Calculated properties

KZn4As2P [P4/mmm] was studied in r2SCAN, where its average volume per atom equals 21.0 Å3/atom.

tetragonal YScPdZn [P4mm] was studied in r2SCAN, where its avg. Bader charge (Y) equals 1.55 e, its avg. Bader charge (Sc) equals 1.52 e, its avg. Bader charge (Pd) equals -1.76 e and its avg. Bader charge (Zn) equals -1.31 e.

orthorhombic MgZn₂S₃ [Imm2] was studied in r2SCAN, where its dimensionless Fröhlich coupling strength for electrons equals 0.657, its Eb (electron polaron) equals 30 meV, its electron polaron mass equals 0.25 m_0, its Fröhlich coupling constant α for holes equals 1.43, its polaronic binding energy of a hole equals 66 meV and its m* (hole polaron) equals 1.3 m_0.

Within r2SCAN+rVV10, monoclinic Sr₂AcPaAs₄ [P2/m] is found to have a splitting of the top two valence bands of 0.23 eV.

monoclinic BiInO₃ [C2/c] was studied in r2SCAN shifted to the HSE06 gap, where its refractive index nb at 589 nm equals 2.22, its principal refractive index at 589 nm (axis inclined 28° to c) equals 2.27 and its refractive index at 589 nm in a direction 47° from the a axis equals 2.29.

Within r2SCAN+rVV10, orthorhombic SrZr₂Se₄ [Cmcm] is found to have a lightness in the CIE L*a*b* color space of 60, a colour parameter a* of -1, a b* of -2 and a chroma (C*ab) of 2.

SrCaAu2Zn2 [P-3m1] was studied in r2SCAN, where its Sr 4d partial density of states at the Fermi level per eV per Sr atom equals 0.68, its Ca 3d partial density of states at the Fermi level per eV per Ca atom equals 0.52, its Au 5d partial density of states at the Fermi level per eV per Au atom equals 0.046 and its Zn 3d partial density of states at the Fermi level per eV per Zn atom equals 0.005.

Within r2SCAN, tetragonal La₂IrAg [P4/mmm] is found to have an enthalpy of formation of -0.46 eV atom⁻¹.

amorphous aluminum titanium strontium oxide (Ti/(Al+Ti+Sr) = 0.38, Sr/(Al+Ti+Sr) = 0.11) was studied in r2SCAN with HSE06's shift (remark: a learned potential made the glass), where its theoretical optical band gap Eg from the Tauc plot equals 4.47 eV and its RI at 633 nm equals 1.938.

The (110) facet of tetragonal HfZr₂Ag [P4/mmm] (4.4 Å thick film) was studied in LDA, where its work function φ equals 3.49 eV.

Within r2SCAN+rVV10, P6/mmm ZrB2(11-20) on P-1 HfZrO4(001) [baddeleyite (001)] is found to have a minimum interfacial distance of 1.44 Å and an interface dipole potential of -0.41 eV.

Within r2SCAN, tetragonal SrPdZnSn₂ [P4/nmm] is found to have a width of the energy range where the principal components of Re ε differ in sign of 0.00 eV and a mean imaginary dielectric constant ε₂ due to interband transitions at wavelengths of 800 to 2500 nm of 30.

Within PBEsol, orthorhombic TaTi₂Fe₃Co₃Si₃ [Imm2] is found to have an average volume per atom of 11.6 Å3/atom.

Electrons as charge carriers in trigonal Bi₂Ge₂S₅ [P-3m1] was studied in HSE06 with spin–orbit coupling, where its absolute Seebeck coefficient S(T = 900 K) at doping level N = 1e+19 cm⁻³ equals -299 μV/K and its absolute Seebeck coefficient S(T = 900 K) at doping level N = 1e+20 cm⁻³ equals -183 μV/K.

hexagonal MoS₂(0001)/MgF₂(100), fit 2 was studied in r2SCAN+rVV10 with HSE06 band edges, where its valence band offset ΔEv (positive if lower in the substrate) equals 5.94 eV and its conduction band offset ΔEc (positive if lower in the substrate) equals -2.25 eV.

Within r2SCAN, monoclinic CsK₂AsF₆ [P2₁/c] is found to have an average electron effective mass of 2.20 m_0.